First-principles data

formula, space group, theory, calculated Kane energy at the minimum direct band gap [eV]
Ca3NSb, Pm-3m, r2SCAN+rVV10, 1.69